First-principles data

cubic IrSi in #198 by DFT-r2SCAN → unit-cell volume 106.0 Å³, number of formula units Z 4
perovskite KTaO3 by DFT-PBEsol → cell volume V 63.29 Å³, number of atoms in the cell 5